DFT results

- Mn3I7Br (space group P3m1): r²SCAN+U+rVV10 quadrupole coupling size (Br) 45.9 MHz, highest NQR line (Br) 23.0 MHz